Calculated properties

## KBC2NH9 [P21/c]
HSE06+D3 results
volume of the unit cell: 534.2 Å³
number of formula units Z: 4

## RbNaPo [P4/nmm]
r2SCAN meta-GGA results
unit cell volume: 239.8 Å³
number of atoms in the cell: 6
volume per atom: 39.96 Å³

## Zr2AgH3 [P-3m1]
r2SCAN meta-GGA results
unit cell volume: 144.7 Å³
number of atoms in the cell: 12

## ordered Cd0.5Hg0.5Se [R-3m]
HSE12s+SOC results
cell volume (hexagonal axes): 278.5 Å³
number of atoms in the cell: 12
volume per atom: 23.21 Å³

## β-UO3
B3LYP results
unit cell volume (40 atoms): 642.4 Å³

## zinc-blende LiBr
PET-OMAD-S (machine-learned potential) results
unit-cell volume (8 atoms): 195.7 Å³

## TiTaCN [P4/mmm]
DFT (PBEsol) results
volume of the unit cell (4 atoms): 40.66 Å³
volume per atom: 10.17 Å³

## ordered PbHf0.5Zr0.5O3 [R3m]
DFT (PBE) results
volume of the unit cell (hexagonal axes, 30 atoms): 444.9 Å³
volume per atom: 14.83 Å³

## Sc12Ni5Sb [Immm]
r2SCAN meta-GGA results
conventional cell volume: 709.9 Å³
number of formula units Z: 2

## YScCu2 [P4/mmm]
DFT-LDA results
unit cell volume (Z = 1): 70.66 Å³

## NaBiHf2O6 [I-42m]
MACE-MPA-0 (machine-learned potential) results
cell volume: 269.3 Å³
number of formula units Z: 2

## ZrPt2Ni [P4/mmm]
r2SCAN meta-GGA results
volume of the conventional unit cell: 60.91 Å³
number of formula units Z: 1

## Co3O2F4 [P-1]
r²SCAN+U results
unit cell volume (18 atoms): 197.5 Å³
volume per atom: 10.97 Å³

## Ti3Cu3Ga2B [Amm2]
DFT (PBEsol) results
unit cell volume: 238.5 Å³
number of formula units Z: 2

## CrGa4 [Im-3m]
r2SCAN meta-GGA results
volume of the conventional unit cell: 175.6 Å³
number of formula units Z: 2

## Mg2Ge2P3As [Pm]
r2SCAN meta-GGA results
unit-cell volume: 366.6 Å³
number of formula units Z: 2
volume per atom: 22.91 Å³